BaCu2SnSe4 (space group Ama2) | DFT-HSE06 | density-of-states mass of the holes in HSE06: 0.98 mₑ | complexity factor of the holes in HSE06: 0.9 | hole mass in HSE06, in the lightest direction: 0.71 mₑ | hole mass in HSE06, in the heaviest direction: 1.66 mₑ | least vertical distance from the holes' band to the next, near its edge, in HSE06: 0.07 eV | assured complexity factor of the holes in HSE06: 0.9
chalcopyrite CdSnP₂, carriers: holes | HSE06 with spin-orbit coupling where it matters, at 300 K | density-of-states mass of the holes in HSE06: 0.44 mₑ